crystal & symmetry & system & method & result \\
\hline
C36H34CoN2O6 & P-1 & - & r²SCAN+rVV10 & C11 18.5 GPa; C12 10.6 GPa; C13 9.7 GPa; C22 19.5 GPa; C23 11.5 GPa; C33 51.3 GPa \\
2H-MoS2 & P63/mmc & tungsten–nitrogen defect pair (W_{Mo}–N_{S}) & r²SCAN & E_rel (lowest found at r = 3.98 Å, q = -1, zero at the nearest pair) 0.06 eV; E_rel (lowest found at r = 4.61 Å, q = -1, zero at the nearest pair) 0.07 eV; E_rel (lowest found at r = 5.08 Å, q = -1, zero at the nearest pair) 0.09 eV \\